Simulation summary

Calculations on P$_{3}$SiW (R3m, no. 160) with rev-vdW-DF2 yield a unit-cell volume (hexagonal axes, Z = 6) of 538.5 Å³.